Calculated properties

r²SCAN+rVV10 run on Ba2W3O10 (C2/m) finished: unit-cell volume (60 atoms) = 802.8 Å³
r²SCAN+rVV10 run on C6H5NO4S (P21/c) finished: unit-cell volume (68 atoms) = 707.9 Å³
r²SCAN+D3(BJ)-ATM run on VMoO5 (P4/n) finished: unit-cell volume (Z = 2) = 181.4 Å³
DFT (PBEsol) run on GeB2ZrS3O3 (P1) finished: unit-cell volume (Z = 1) = 171.7 Å³
SevenNet-0 (machine-learned potential) run on Hf2BSe MAX phase finished: unit-cell volume (8 atoms) = 131.1 Å³
r²SCAN+rVV10 run on CaTe3 (Im-3m) finished: unit-cell volume = 260.0 Å³, number of atoms in the cell = 8
r²SCAN+rVV10 run on TiGeSe (P4/nmm) finished: unit-cell volume = 101.4 Å³, number of formula units Z = 2
PET-MAD-S 1.6 (machine-learned potential) run on CdSn4Se5 (I4/m) finished: unit-cell volume (Z = 2) = 532.2 Å³
r²SCAN+U run on Mn(BF4)2 (Pnma) finished: unit-cell volume = 504.7 Å³, number of formula units Z = 4
DFT (PBE) run on PuScNi3Ga (P-3m1) finished: unit-cell volume (12 atoms) = 182.6 Å³, volume per atom = 15.22 Å³
SevenNet-l3i5 (machine-learned potential) run on YLuAl2O6 (P21/c) finished: unit-cell volume = 244.0 Å³, number of formula units Z = 2, volume per atom = 12.20 Å³
MS-PBEl run on V4Mn3Ru (Pmmm) finished: unit-cell volume = 97.43 Å³, number of atoms in the cell = 8, volume per atom = 12.18 Å³
DFT (r2SCAN) run on PtFe2 (Fm-3m) finished: unit-cell volume = 200.1 Å³, number of formula units Z = 4, volume per atom = 16.67 Å³
DFT (r2SCAN) run on TaMoC2 (P4/mmm) finished: unit-cell volume (4 atoms) = 43.15 Å³, volume per atom = 10.79 Å³
rVV10 run on BiAlSe3 (R3m) finished: unit-cell volume (hexagonal axes) = 388.1 Å³, number of atoms in the cell = 15
r²SCAN+rVV10 run on CsRbSc2O4 (P4/nmm) finished: unit-cell volume = 289.6 Å³, number of formula units Z = 2, volume per atom = 18.10 Å³
PET-OMat-S (machine-learned potential) run on cubic K2SiF6 (Fm-3m) finished: unit-cell volume = 563.2 Å³, number of atoms in the cell = 36
PET-OMAD-S (machine-learned potential) run on HfZrSi2 (Pmn21) finished: unit-cell volume = 136.0 Å³, number of atoms in the cell = 8
r²SCAN+rVV10 run on Bi2SI (R-3m) finished: unit-cell volume (hexagonal axes, Z = 6) = 819.6 Å³
DFT (r2SCAN) run on Ba4Al3Si5 (P-6m2) finished: unit-cell volume = 327.1 Å³, number of formula units Z = 1
DFT (r2SCAN) run on LiCa3NiO6 (R-3c) finished: unit-cell volume (hexagonal axes) = 735.2 Å³, number of formula units Z = 6
HSE12s run on Ba2Cu2S3O (Fmmm) finished: unit-cell volume = 710.5 Å³, number of atoms in the cell = 32
vdW-DF2 run on ScBi3Sb2S9 (P3m1) finished: unit-cell volume = 412.4 Å³, number of atoms in the cell = 15
WC run on In4GaP3Sb2 (R3m) finished: unit-cell volume (hexagonal axes) = 851.4 Å³, number of atoms in the cell = 30, volume per atom = 28.38 Å³
SG4 run on In3Al2P3Sb2 (Cm) finished: unit-cell volume (20 atoms) = 532.2 Å³
DFT (r2SCAN) run on Ge3Sn3Se5Te (C2/m) finished: unit-cell volume = 613.7 Å³, number of atoms in the cell = 24, volume per atom = 25.57 Å³
MACE-MPA-0 (machine-learned potential) run on TiNbSi4 (F222) finished: unit-cell volume = 347.9 Å³, number of formula units Z = 4
r²SCAN+rVV10 run on Ba2PdPt3Bi4 (P-4m2) finished: unit-cell volume (10 atoms) = 260.3 Å³
hybrid DFT (HSE06) run on Au2AgZn (P4/mmm) finished: unit-cell volume = 66.92 Å³, number of atoms in the cell = 4
DFT (r2SCAN) run on Na2WO4 (C2/c) finished: unit-cell volume = 350.3 Å³, number of atoms in the cell = 28
SevenNet-l3i5 (machine-learned potential) run on Pb2Sn2N3F3 (Pmmm) finished: unit-cell volume (10 atoms) = 151.2 Å³
DFT (r2SCAN) run on Ta2AuNiCu2In2 (P-4m2) finished: unit-cell volume (Z = 1) = 127.1 Å³, volume per atom = 15.88 Å³